Calculations on Nd3EuO4Cl4 in Pmm2 with DFT-r2SCAN yield a total magnetic moment without the Nd 4f contribution of 6 μB per formula unit and a magnetic polarization J without the 4f moments of neodymium of 0.32 T.